Calculated properties

When ordered Hg0.5Zn0.5F2 [C2/c, no. 15] is calculated with derived from G0W0@HSE06, the ΔEg (G₀W₀ − HSE06) is 1.79 eV.
When W2BaTeO9 [P21, no. 4] is calculated with derived from G0W0@HSE06, the ΔEg (G₀W₀ − HSE06) is 0.97 eV.
When Ba2Cs2OTe2 [I4/mmm, no. 139] is calculated with derived from G0W0@HSE06, the ΔEg (G₀W₀ − HSE06) is 1.12 eV.